First-principles data

orthorhombic Na2TlInI4 in Imma
functional: hybrid DFT (HSE06)
formation energy per atom: -1.1 eV atom⁻¹

trigonal SnGe2As3 in P-3m1
functional: r²SCAN+rVV10
formation energy per atom: 0.1 eV atom⁻¹

monoclinic SnO2Se2Cl8 in C2/c
functional: r²SCAN+rVV10
formation energy per atom: -0.9 eV atom⁻¹

tetragonal CaMg2Ag3 in P4/mmm
functional: DFT-PBEsol
formation energy per atom: -0.2 eV atom⁻¹